Compound, Symmetry, Functional, Result
tetragonal PbS (lead(II) sulfide), P4/ncc, r²SCAN+rVV10, unit cell volume 1059 Å³; number of formula units Z 20; volume per atom 26.48 Å³
tetragonal Ta₂NbWGe₂Si₆, I4mm, SevenNet-0 (machine-learned potential), unit cell volume 361.8 Å³; number of formula units Z 2
tetragonal HfZr₃Au₆In₆, I4̄2m, r²SCAN, unit cell volume 639.9 Å³; number of formula units Z 2
rhombohedral Ge₃Si₅, R3m, SevenNet-0 (machine-learned potential), unit cell volume (hexagonal axes) 515.2 Å³; number of formula units Z 3
monoclinic NbFe₂Pd₈, C2/m, GGA-PBEsol, unit cell volume 314.4 Å³; number of atoms in the cell 22; volume per atom 14.29 Å³
cubic Sc₃AsTe₃, Pm3̄m, r²SCAN+rVV10, unit cell volume (7 atoms) 185.2 Å³; volume per atom 26.45 Å³
B2NP, Pmn21, sX-LDA, unit cell volume (Z = 2) 66.70 Å³
hexagonal Ca₅Cu₄S₇, P6₃/mmc, r²SCAN, unit cell volume 617.3 Å³; number of atoms in the cell 32
Li8ZnCdN4, P2/m, GGA-PBEsol, unit cell volume (14 atoms) 147.7 Å³
trigonal K₂IrF₆ (potassium hexafluoroiridate(IV)), P3̄m1, GGA-PBE, unit cell volume (Z = 1) 143.6 Å³
rhombohedral Ga₄AlPAs₄, R3m, GFN1-xTB (tight binding), unit cell volume (hexagonal axes) 697.6 Å³; number of formula units Z 3
half-Heusler TiPtGe, -, SevenNet-0 (machine-learned potential), unit cell volume (Z = 4) 215.1 Å³
rhombohedral B₂₄As₃P, R3m, r²SCAN+rVV10, "unit cell volume (hexagonal axes, 84 atoms) 761.9 Å³; volume per atom 9.070 Å³"
rhombohedral Sc₂In₂O, R3̄m, r²SCAN+rVV10, unit cell volume (hexagonal axes) 277.8 Å³; number of formula units Z 3
L12 LaPd3, Pm-3m, LAK, unit cell volume 80.80 Å³; number of formula units Z 1; volume per atom 20.20 Å³
CdI2-type iridium ditelluride, -, DFT-LDA, unit cell volume 70.40 Å³; number of formula units Z 1